PBEsol+DMFT gives Ge1 Ru3 [Fm-3m] a Sommerfeld parameter γ of 31.268 mJ/(mol K²).
DFT-r2SCAN gives SrAlGeF [P4/nmm] an energy above hull (E_hull) of 0.0 meV/atom, an atomisation energy per atom of 4.44 eV/atom, a total DOS at the Fermi energy of 0.06 per eV per atom, a γ_bare of 0.56 mJ/(mol K²) and a D_calc of 4.32 g/cm³.
r2SCAN, harmonic predicts that Ga1 N1 O2 Zn2 [P6₃mc] has a high-to-low edge ratio of the lowest-lying vibrational band gap at the r2SCAN level (1 if no gap opens) of 1.15, a r2SCAN-calculated energy of zero-point motion of 65.5 meV/atom and a r2SCAN phonon entropy Sph(298 K) of 119.4 J/(mol K).
PBEsol+DMFT gives Ni3Cu [P4/mmm] a Sommerfeld parameter γ of 67.04 mJ/(mol K²).
DFT-r2SCAN predicts that CuSn with Ag on 5 of 10 Cu sites and Zn on 1 of 10 Sn sites has a relative volume of formation of 0.226 %, a ΔHf of 0.00705 eV/atom and an energy relative to the lowest-energy decomposition products of 0.045 eV/atom.
DFT-r2SCAN predicts that Ni₂Al₃ with 2/12 of the Al sublattice occupied by Ga has a relative volume of formation of -4.17 %, a ΔHf of -0.611 eV/atom and an energy relative to the lowest-energy decomposition products of -0.0059 eV/atom.
DFT-r2SCAN gives LaTiCo [P4/nmm] an energy above hull (E_hull) of 172 meV/atom, an atomisation energy per atom of 4.55 eV/atom, a total DOS at the Fermi energy of 1.00 per eV per atom, a γ_bare of 7.05 mJ/(mol K²) and a D_calc of 6.89 g/cm³.
DFT-r2SCAN gives BaRuZn3 [Imma] an energy above hull (E_hull) of 5 meV/atom, an atomisation energy per atom of 2.74 eV/atom, a total DOS at the Fermi energy of 0.32 per eV per atom, a γ_bare of 3.80 mJ/(mol K²) and a D_calc of 6.50 g/cm³.